r²SCAN+D3(BJ) run on monoclinic Au3InGaSb (P21/m), (001) facet, 8.1 Å film finished: work function = 4.3 eV
r2SCAN run on V3Mn3Si2 (R32), (02-21) surface finished: work function = 4.2 eV
PBEsol run on IrBiO4, (001) film, about 7 Å thick (on the ordered crystal's own axes) finished: work function = 5.2 eV
r2SCAN run on monoclinic Pd4AuIn (C2/m), (010) facet, 7.8 Å film finished: work function = 4.8 eV
r2SCAN run on hexagonal LaRhSn (P-62m), (0001) facet, top layer La3Rh, then Rh2Sn3 finished: work function = 2.7 eV
r2SCAN run on TmRhSn (P-62m), (10-10) surface, ending in Tm over Rh finished: work function = 3.8 eV
r2SCAN run on tetragonal LaRhIrGe2 (P4/nmm), (100) facet, top layer LaRhIrGe2, then LaRhIrGe2 finished: work function = 3.9 eV
LDA run on Zr3Se4Te2, neutral Va_Se defect (site 1 of 2) in a sheet, 27-atom cell finished: work function = 5.0 eV
r2SCAN run on cubic Nb (Fd-3m), (111) facet, 15.4 Å film finished: work function = 4.2 eV [lab value: Nb (bcc, Im-3m): work function 4.36 eV (single crystal, (111) face)]
r2SCAN run on Tb2RuB6 (Pbam), (100) surface, ending in B over B (out of TbB) and B finished: work function = 4.7 eV
r2SCAN run on hexagonal Ca2OsAl3 (P63/mmc), (21-30) facet finished: work function = 3.3 eV
r2SCAN run on monoclinic Ti4TaOs (C2/m), (11-2) facet finished: work function = 4.4 eV